Cu2O(SO4) in C2/m; PBE+D3; unit cell volume: 387.5 Å³; number of formula units Z: 4; volume per atom: 12.11 Å³
As8 In8 S31 Se1 in P1, no. 1; HSEsol; unit cell volume (48 atoms): 1223 Å³
ordered Cd0.75Zn0.25Se in Cm, no. 8; PBEsol; volume of the unit cell: 427.2 Å³; number of atoms in the cell: 16
Al1 In1 K2 O4 in P2/m, no. 10; r2SCAN+D3(BJ); conventional cell volume: 101.7 Å³; number of formula units Z: 1; volume per atom: 12.72 Å³
Ag1 Al4 Cu2 in Cmmm, no. 65; LDA; volume of the unit cell: 205.7 Å³; number of formula units Z: 2; volume per atom: 14.69 Å³
Sr3RuFe2O9 in P-3m1; r2SCAN; unit cell volume: 176.8 Å³; number of atoms in the cell: 15
Ga1 N2 Y1 in P3m1, no. 156; MACE-MPA-0 (machine-learned potential); unit-cell volume: 146.5 Å³; number of formula units Z: 3
RbK4AuSb2 in R-3m; vdW-DF3-opt1; volume of the conventional unit cell (hexagonal axes, Z = 3): 856.2 Å³; volume per atom: 35.68 Å³
OsGe2 in C2/m; rVV10; volume of the unit cell (12 atoms): 199.7 Å³
CsLiGeF6 in P312; HSE06; volume of the unit cell (Z = 1): 154.2 Å³; volume per atom: 17.13 Å³
Fr2NaEuBr6 in Fm-3m; r2SCAN+rVV10; volume of the conventional unit cell: 1461 Å³; number of formula units Z: 4
Ni5 Re1 in Cmmm, no. 65; MACE-MPA-0 (machine-learned potential); cell volume V (Z = 2): 139.0 Å³